With r2SCAN, we obtain for Mg1 Pt6 W1 [P4/mmm] a shear modulus of 104 GPa, a Young's modulus of 274 GPa, a Poisson ratio of 0.31, a density of 18.8 g/cm³, a hydrostatic bulk modulus of 241 GPa and a universal anisotropy index of 0.40.
With r2SCAN, we obtain for Ca2 Mg1 S3 [P-3m1] a shear modulus of 43.5 GPa, a Young's modulus of 107 GPa, a Poisson ratio of 0.23, a density of 2.62 g/cm³, a hydrostatic bulk modulus of 66.5 GPa and a universal anisotropy index of 0.04.
With r2SCAN, we obtain for Fe4 O5 [Cmcm] a shear modulus of 77 GPa and a Young's modulus of 205 GPa.